Within DFT-r2SCAN, Ba2Au [Pbca] is found to have a cell volume (24 atoms) of 1064 Å³.
Cs5CuSb2 [R-3m] was studied in PET-OMat-S+D3(BJ) (machine-learned potential), where its unit cell volume (hexagonal axes) equals 1038 Å³, its number of formula units Z equals 3 and its volume per atom equals 43.25 Å³.
Within DFT-r2SCAN, alpha-CsPbBr3 is found to have a unit cell volume (5 atoms) of 210.1 Å³.
Mn2CuZn9 [P-1] was studied in DFT-r2SCAN, where its conventional cell volume equals 165.2 Å³ and its number of atoms in the cell equals 12.
Within PET-OMat-S (machine-learned potential), half-Heusler MgNiBi is found to have a unit-cell volume (12 atoms) of 245.3 Å³.
Within DFT-PBEsol, TaRh [P21/m] is found to have a cell volume V of 62.15 Å³, a number of atoms in the cell of 4 and a volume per atom of 15.54 Å³.
Within DFT-r2SCAN, Li3AlMo2O6(AsO4)2 [P-1] is found to have a conventional cell volume (Z = 1) of 245.1 Å³ and a volume per atom of 11.14 Å³.
BaCdPt2O6 [Amm2] was studied in DFT-PBEsol, where its unit-cell volume equals 248.6 Å³ and its number of atoms in the cell equals 20.
Pa2Br8F [Immm] was studied in r2SCAN+rVV10, where its unit cell volume equals 830.1 Å³, its number of formula units Z equals 2 and its volume per atom equals 37.73 Å³.
WIr3O8 [R-3] was studied in DFT-r2SCAN, where its cell volume (hexagonal axes) equals 355.0 Å³ and its number of formula units Z equals 3.
Within HISS, AuAg [P21/m] is found to have a volume of the unit cell of 70.39 Å³ and a number of atoms in the cell of 4.
Ir8Ni [I4/mmm] was studied in DFT-r2SCAN, where its unit cell volume (18 atoms) equals 251.3 Å³.
Nb [Fddd] was studied in OFR2, where its unit-cell volume equals 144.0 Å³, its number of atoms in the cell equals 8 and its volume per atom equals 18.00 Å³.
Within DFT-HSE06, Sr2Au3Ag4 [Fmmm] is found to have a volume of the conventional unit cell (Z = 4) of 798.8 Å³ and a volume per atom of 22.19 Å³.
C11H9F3N4O2 [P-1] was studied in r2SCAN+rVV10, where its unit-cell volume (Z = 2) equals 551.0 Å³.
Sc2GaBi3 [P-6m2] was studied in DFT-PBE, where its unit cell volume (Z = 1) equals 173.2 Å³.
Ta5Nb3Co [Imm2] was studied in PET-OMat-S (machine-learned potential), where its unit-cell volume (18 atoms) equals 313.5 Å³.
Within DFT-PBE, BaGaSb [Cmcm] is found to have a volume of the conventional unit cell (12 atoms) of 433.3 Å³.
CuH4WNS4 [I-4] was studied in SCAN+rVV10, where its volume of the unit cell (Z = 2) equals 341.4 Å³.
Within WC, Fe6PtPd [Fm-3m] is found to have a unit cell volume (Z = 4) of 398.3 Å³.
Within MACE-MPA-0 (machine-learned potential), Ni6InSn [P-6m2] is found to have a unit cell volume of 103.7 Å³ and a number of formula units Z of 1.
RbLiScHfO3N [Pmma] was studied in r2SCAN+rVV10, where its unit-cell volume (Z = 4) equals 405.1 Å³ and its volume per atom equals 12.66 Å³.
Within DFT (LDA), Cd2Al2S2Se3 [P-3m1] is found to have a cell volume of 202.4 Å³ and a number of formula units Z of 1.
Within DFT-r2SCAN, Zr3Pd4Bi2Sb2 [I-42m] is found to have a unit cell volume of 519.9 Å³ and a number of atoms in the cell of 22.
Y7Ga16Sb [Cm] was studied in DFT-r2SCAN, where its unit-cell volume (48 atoms) equals 1010 Å³ and its volume per atom equals 21.04 Å³.
YGe2 [P6/mmm] was studied in optPBE-vdW, where its volume of the conventional unit cell equals 66.55 Å³, its number of atoms in the cell equals 3 and its volume per atom equals 22.18 Å³.
TaCoIr [Pmma] was studied in DFT-r2SCAN, where its conventional cell volume equals 168.2 Å³ and its number of atoms in the cell equals 12.
Within DFT-PBEsol, CaGa2 [I41/amd] is found to have a unit-cell volume of 264.2 Å³, a number of formula units Z of 4 and a volume per atom of 22.02 Å³.
Within DFT-r2SCAN, LaNiSb [P63/mmc] is found to have a unit cell volume (Z = 2) of 142.8 Å³.
Within DFT-r2SCAN, PuRu2Si2 [I4/mmm] is found to have a volume of the conventional unit cell (10 atoms) of 168.6 Å³ and a volume per atom of 16.86 Å³.
Within BLYP, AgGaTe2 [I-42d] is found to have a volume of the unit cell of 545.1 Å³ and a number of formula units Z of 4.
RbB5C7N4 [P3m1] was studied in DFT-r2SCAN, where its unit cell volume equals 194.1 Å³ and its number of formula units Z equals 1.